First-principles data

compound  symmetry  theory  result
VWMo2Si8  Pmmm  PET-OMat-S (machine-learned potential)  conventional cell volume 161.1 Å³; number of formula units Z 1
Mg-Sc-Co compound MgSc2Co  P4/mmm, #123  PET-OMat-S (machine-learned potential)  unit cell volume 78.43 Å³; number of formula units Z 1; volume per atom 19.61 Å³
Mg3Zn2Cd3Se8  Pm  r2SCAN  unit cell volume 420.1 Å³; number of formula units Z 1
Cd3TeO5  P2_1, #4  r²SCAN+rVV10  volume of the unit cell 992.2 Å³; number of atoms in the cell 72
Al4In3P4As3  R3m, #160  PET-OMat-S (machine-learned potential)  unit cell volume (hexagonal axes) 1021 Å³; number of atoms in the cell 42
ordered Rb0.75K0.25H  Cmmm, #65  LDA  unit cell volume 359.1 Å³; number of atoms in the cell 16; volume per atom 22.44 Å³
Ba3La3AsP2Se3  Cm  MACE-MPA-0 (machine-learned potential)  unit-cell volume 783.5 Å³; number of formula units Z 2
yttrium platinum sulfide (Y6PtS5)  C2/m, #12  r2SCAN  unit cell volume (24 atoms) 524.9 Å³
Mn-Fe-Al compound MnFeAl2  Fm-3m, #225  WC  unit cell volume 193.9 Å³; number of atoms in the cell 16
strontium zinc hydride (Sr2ZnH6)  Fm-3m, #225  r²SCAN+rVV10  unit cell volume (Z = 4) 416.5 Å³
B2SF4  C2  r²SCAN+rVV10  unit-cell volume 212.5 Å³; number of formula units Z 2
Ag-Al compound Ag2Al  Cm, #8  PET-OMat-S (machine-learned potential)  cell volume (12 atoms) 204.2 Å³
SbB7P6As2  P3m1  MACE-MPA-0 (machine-learned potential)  cell volume 225.0 Å³; number of atoms in the cell 16
ZnGeSb2  P2_1/c, #14  r²SCAN+rVV10  unit cell volume (Z = 4) 419.2 Å³
cesium thallium iodide (CsTlI2)  P-3m1, #164  PET-OMAD-S (machine-learned potential)  unit-cell volume 189.4 Å³; number of atoms in the cell 4; volume per atom 47.35 Å³
W4GeC2As  P-6m2, #187  HSE06  unit cell volume 105.8 Å³; number of formula units Z 1; volume per atom 13.23 Å³
uranium nickel boride (UNiB4)  I4/mmm, #139  r2SCAN  unit cell volume (48 atoms) 478.6 Å³
MnTiO4H2  Fdd2, #43  r²SCAN+U  unit-cell volume (64 atoms) 577.9 Å³
K3PCl6  Fm-3m, #225  r2SCAN  unit cell volume 1197 Å³; number of atoms in the cell 40
Zr3Cu8P7  R-3m  r2SCAN  volume of the unit cell (hexagonal axes) 814.9 Å³; number of atoms in the cell 54
Sr3Co2CmO8  Cm, #8  r²SCAN+U  conventional cell volume (28 atoms) 356.2 Å³; volume per atom 12.72 Å³
magnesium palladium silicide (MgPd2Si)  Cmcm, #63  r2SCAN  unit cell volume (Z = 4) 244.3 Å³; volume per atom 15.27 Å³
CeSn4As5  R-3m  r2SCAN  conventional cell volume (hexagonal axes, Z = 6) 1493 Å³
Co-Cu compound Co7Cu3  Amm2, #38  r2SCAN  conventional cell volume (20 atoms) 219.3 Å³
AsCl5 (arsenic pentachloride)  Cmm2, #35  r²SCAN+D4  cell volume V 363.2 Å³; number of atoms in the cell 12
Al2Ga3N3SbAs  Cm, #8  r2SCAN  unit cell volume (Z = 2) 312.0 Å³
Ga6AlN2As5  Cm  GFN1-xTB (tight binding)  volume of the conventional unit cell 559.7 Å³; number of formula units Z 2; volume per atom 19.99 Å³
rhodium bismuth antimonide (Rh2BiSb)  P2_1/m, #11  r²SCAN+D4  conventional cell volume (Z = 2) 155.1 Å³; volume per atom 19.39 Å³
K2CdBr4  P21  r²SCAN+rVV10  unit cell volume 476.0 Å³; number of formula units Z 2
Zn2OS  Pmmn, #59  SevenNet-0 (machine-learned potential)  unit cell volume (8 atoms) 110.6 Å³
HfNb2Si3Ge3  C2  SevenNet-l3i5 (machine-learned potential)  unit cell volume 287.6 Å³; number of formula units Z 2; volume per atom 15.98 Å³
ThCr2Si2-type Ir2SmSi2  -  HSE06  volume of the conventional unit cell 172.0 Å³; number of formula units Z 2